Simulation summary

With DFT-LDA, we obtain for NbTe<sub>3</sub>Se<sub>8</sub> (C2/m) (remark: doubtful: it includes the strain energy of another functional's geometry) an alloy formation enthalpy from the C2/m parent compounds TeSe<sub>2</sub> and NbSe<sub>2</sub> of 32.29 meV atom⁻¹.